First-principles data

Sn2GeSi7 [Imm2] | PBEsol | lowest optical-branch frequency at the BZ center (negative for an imaginary mode): 53.57 cm-1 | average linear CTE at 300 K: 2.515 10⁻⁶/K | Grüneisen coefficient at a temperature of 300 K: 0.374 | CP(T = 300 K): 213.6 J/(mol K) | entropy at 298.15 K: 264.7 J/(mol K)